Simulation summary

At the DSH level, Hg1 Mg2 Se1 Te3 Zn1 [Amm2, no. 38] shows a computed minimum direct band gap of 1.672 eV.

At the r2SCAN meta-GGA level, Cr3 K1 S5 [C2/m, no. 12] shows a dE_g/dP of -22.0 meV/GPa, a computed band gap volume deformation potential of 1.22 eV, a computed derivative of the smallest direct gap with respect to ln V of 1.06 eV, a logarithmic derivative of the magnetic moment with respect to volume of 0.30 and a bulk modulus B of 55.4 GPa.

At the HISS level, CuAl3As2Te2 [P-4m2] shows a computed minimum direct band gap of 1.857 eV.

At the r2SCAN meta-GGA level, Si2 Y3 Zn4 [C2/m, no. 12] shows a real part of the relative permittivity at 633 nm of -1.2 and an imaginary permittivity ε″ at 633 nm of 15.

According to r2SCAN meta-GGA, the (1 2 0) perovskite dysprosium orthogallate surface has a surface energy of 1.59 J/m^2.

According to HSE06 hybrid DFT, Va_Cd in Cd1 O6 Rb2 Se2 [R-3m, no. 166] has a (2+/3+) level's depth below the conduction band minimum of 5.29 eV, a (1+/2+) level's depth below the conduction band minimum of 5.04 eV and a (0/1+) level's depth below the conduction band minimum of 4.77 eV.

According to HSE06 hybrid DFT, Cu_i in melt-quenched amorphous Al2MgO4 (remark: this method missed its lab check; a learned potential made the glass; often inside a band) has a standard deviation of the vertical 0 → -1 trap level above the valence band edge, taken over sites of 0.21 eV.

At the r2SCAN+rVV10 level, I6 In1 Tl2 Y1 [R3, no. 146] shows a formation energy of -0.99 eV per atom.